DFT results

At the r2SCAN+rVV10 level, C14H16N6O2 (Cc) shows an electron effective mass me* at 5° from c of 11 mₑ and an electron effective mass me* along the b direction of 32 mₑ. According to r2SCAN+U, LiSrVF6 (P312, #149) has an electron m* (∥ c) of 49 mₑ. According to r2SCAN+U+rVV10, Mn2VBr6 (C2/m, #12) has an electron effective mass me* along the b direction of 0.66 mₑ. At the r2SCAN+U level, PbMgMn2F8 (Cmmm) shows an electron effective mass along a of 0.77 mₑ, an electron effective mass me* along the b direction of 1.1 mₑ and an electron m* (∥ c) of 1.3 mₑ. According to r²SCAN, NaFeVS3 (P21/m) has an electron effective mass me* along the b direction of 2.4 mₑ, a me* at 2° from [101] of 6.1 mₑ and a me* at 16° from [10−1] of 45 mₑ. According to r2SCAN+rVV10, Rb2Sn2BiSb (P3m1, #156) has an electron effective mass in the ab plane of 0.11 mₑ and an electron m* (∥ c) of 0.12 mₑ. At the r2SCAN+U level, Sc2Ti4O9 (Cc) shows a me* at 5° from a of 4.2 mₑ, an electron effective mass me* along the b direction of 5.6 mₑ and an effective mass of electrons at an angle of 5° to the normal of the ab plane of 14 mₑ. At the r2SCAN+U level, Ca4Fe3CrO10 (P21/c, #14) shows an electron effective mass me* along the b direction of 11 mₑ and an electron effective mass along a of 18 mₑ. At the r2SCAN+rVV10 level, Al(SH)S (Pm, #6) shows an effective mass of electrons at an angle of 3° to the normal of the ab plane of 0.71 mₑ, an electron effective mass me* along the b direction of 0.98 mₑ and a me* at 3° from a of 1.9 mₑ. According to r²SCAN, hexagonal Li3Sb has an electron effective mass in the ab plane of 0.34 mₑ and an electron m* (∥ c) of 0.24 mₑ. At the r²SCAN level, KBaNpO4 (I4mm, #107) shows an electron effective mass in the ab plane of 2.4 mₑ. According to r2SCAN+rVV10, KNaSc2Cl8 (P2/m) has an electron effective mass me* along the b direction of 0.85 mₑ. According to r2SCAN+U, Sr2CoRuO6 (C2/m, #12) has an electron effective mass along a of 0.85 mₑ, an electron effective mass me* along the b direction of 4.2 mₑ and a conduction-band effective mass normal to the (001) plane of 24 mₑ. According to r²SCAN, YAlS3 (R-3, #148) has an electron effective mass in the ab plane of 0.65 mₑ and an electron m* (∥ c) of 7.9 mₑ. At the r²SCAN level, NaAuO (I4/mmm, #139) shows an electron effective mass in the ab plane of 0.53 mₑ and an electron m* (∥ c) of 0.67 mₑ. According to r2SCAN+rVV10, Cd2ZnAsI3 (Pm, #6) has an electron effective mass me* along the b direction of 0.15 mₑ, an electron m* (∥ c) of 0.18 mₑ and an electron effective mass along a of 0.21 mₑ.